NbO2 (space group P21/c) | DFT-r2SCAN | ρ 5.90 g/cm³ | energy relative to competing phases -22 meV/atom | cohesion energy 6.83 eV/atom [experiment: NbO2 (tetragonal, I41/a): density 5.9 g/cm³ (theoretical density), cohesive energy 6.9272 eV per atom (0 K)]
Ir3PdSn4 (space group P2/m) | DFT-r2SCAN | nearest-neighbour Ir–Sn distance 2.66 Å | nearest-neighbour Pd–Sn distance 2.73 Å
ErZnAsO (space group R-3m), on the lattice of LaZnAsO | DFT-HSE06 (remark: doubtful: the run may have ended in a false, metastable or unconverged electronic or spin state) | calculated band gap 0.00 eV
V5MoRu4 (space group P4/mmm) | r2SCAN+SOC | magnetic anisotropy constant K -0.017 MJ/m³ | magnetic anisotropy energy (MAE) -0.0049 meV per magnetic atom | spin magnetisation 0.20 T
ordered GeSe0.5S0.5 (space group P21/m), (10-3) facet | DFT-r2SCAN | surface energy 0.14 J/m2
LaIn3 (space group I4/mmm) | DFT-r2SCAN | hyperbolic spectral bandwidth Δ(ħω) 0.00 eV | mean imaginary dielectric constant ε₂ due to interband transitions at wavelengths of 800 to 2500 nm 51
Ag3Cu4 (space group I4/mmm), (100) facet, 7.1 Å film | EAM (force field) | surface energy 1.20 J/m2
Gd4PdCd (space group F-43m) | DFT-r2SCAN | average Bader volume per Gd atom 25.2 Å^3 | average Bader volume per Pd atom 32.0 Å^3 | average Bader volume per Cd atom 32.8 Å^3
BaAlSiN3 (space group P21) | evGW0@r2SCAN | calculated minimum direct band gap 4.461 eV
InGaSb (In fraction 0.25)/InAlSb (In fraction 0.1875) heterojunction (substrate: In0.1875Al0.8125Sb(001)) | HSE06+SOC | barrier height for electrons going from the first layer to the second layer 0.799 eV | barrier height for holes going from the first layer to the second layer 0.399 eV | calculated Eg(first layer) 0.284 eV | calculated Eg(second layer) 1.482 eV
antifluorite Li2O, +1.6% biaxial strain in the (110) plane | rigid-ion Morse (force field) | E_strained − E_unstrained 2.832 meV/atom | direction-averaged in-plane stress σip (positive for tension) 3.380 GPa
ZnAl2Se2S2 (space group Pm) | DFT-r2SCAN | bulk modulus B0 44 GPa
Nb4MoGe3 (space group I4/mcm) | SevenNet-0 (machine-learned potential) | E_f -0.49 eV/atom
MnTiTe4 (space group P2/m) | r2SCAN+rVV10 | Drude plasma frequency 3.05 eV | rms Fermi velocity ⟨v_F²⟩^(1/2) 4.80 ×10⁵ m/s | λ × ρ0 27.1 ×10⁻¹⁶ Ω m² | ωp,min 2.03 eV | maximum plasma energy ħω_p 3.51 eV | ρλ product along the best axis 20.8 ×10⁻¹⁶ Ω m²
ZrV6Sn6 (space group P6/mmm) | DFT-r2SCAN | partial DOS of Zr 4d states at EF per eV and Zr atom 0.45 | partial DOS of V 3d states at EF per eV and V atom 0.66 | partial DOS of Sn 5s states at EF per eV and Sn atom 0.008 | partial DOS of Sn 5p states at EF per eV and Sn atom 0.096
SrHfGe2O7 (space group C2) | DFT-r2SCAN | nearest-neighbour Ge–O distance 1.73 Å | nearest-neighbour Hf–O distance 2.05 Å | nearest-neighbour Sr–O distance 2.40 Å
Zr2Ni2InBi (space group I-42d), at 600 K | DFT-r2SCAN | percentage ratio of third-order to harmonic forces under classical thermal sampling 18 | 100 × τ_4ph⁻¹/τ_total⁻¹ for heat-carrying modes 6 | off-diagonal contribution to lattice thermal conductivity in percent 5
Ba2OSe (space group Pmn21), point defect V(O) | DD-RSH-CAM (remark: further charges may be stable) | (2+/+) level relative to the valence band maximum 1.77 eV | (2+/+) level's depth below the conduction band minimum 1.86 eV | (+/0) level relative to the valence band maximum 2.87 eV | (+/0) level's depth below the conduction band minimum 0.76 eV
Ca3PaPu2N6 (space group C2/m) | DFT-r2SCAN | g(EF) 0.36 per eV per atom
YPt4Zn (space group F-43m) | DFT-r2SCAN | colour parameter L* 80 | a* (CIELAB colour) -1 | CIELAB b* -4 | chroma in the CIE L*a*b* colour space 4
Cu3Au-type MnNi3 | DFT-PBEsol (remark: doubtful: the average over energy may be far from the value at the Fermi level itself, and can even change the other way) | DOS within ~0.4 eV of EF 1.137 states/eV per atom | spin polarization ratio near the Fermi energy 18.82 %
HfTaC2 (space group R-3m) | G₀W₀@r2SCAN | G0W0 electron lifetime at 2 eV 10.6 fs | mean free path for inelastic scattering of 2 eV electrons at the G0W0 level 8.3 nm | mean free path for inelastic scattering of 5 eV electrons at the G0W0 level 1.9 nm | G0W0 hole lifetime at 2 eV 17.7 fs | hole λ_inel (2 eV, G₀W₀) 12.9 nm
Cu2AuNbTe4 (space group P-42m), carriers: holes | PBEsol, with HSE06's band energies | ρ_acoustic/ρ_total for holes, to the nearest 5% 15 % | HSE06 valence-band density-of-states mass 0.36 m0
TlAgAcBr5 (space group C2/c) | r2SCAN+rVV10 | nearest-neighbour Ag–Br distance 2.68 Å | nearest-neighbour Ac–Br distance 3.00 Å | nearest-neighbour Tl–Br distance 3.23 Å